Computed values

Compound	Space group	Theory	Elastic constant C13 [GPa]	Elastic constant C33 [GPa]	Elastic constant C44 [GPa]	Poisson's ratio (Hill average)	Longitudinal speed of sound in a polycrystal [km/s]	Transverse speed of sound in a polycrystal [km/s]
ScGaAlN3	No. 156	GGA-PBEsol	94.25	504.9	120.0	0.242	8.968	5.230